DFT results

Al2CO in P-4m2 was studied in r²SCAN, where its C11 equals 351 GPa, its C12 equals 71.9 GPa, its C13 equals 126 GPa, its C33 equals 179 GPa, its C44 equals 146 GPa and its C66 equals 97.2 GPa.

Bi₃V₁₆O₃₂ in #1 was studied in r2SCAN+U, where its C44 equals 81.2 GPa, its C55 equals 78.6 GPa, its C66 equals 51.1 GPa, its C14 equals -9.4 GPa, its C15 equals 13.8 GPa and its C16 equals -23.3 GPa.

Rb₂AuBi in #63 was studied in r2SCAN+rVV10, where its C44 equals 12.6 GPa, its C55 equals 4.8 GPa and its C66 equals 1.8 GPa.

Within r²SCAN, TlVO₃ in #57 (remark: elastically unstable) is found to have a C44 of 12.2 GPa, a C55 of -0.6 GPa and a C66 of 18.2 GPa.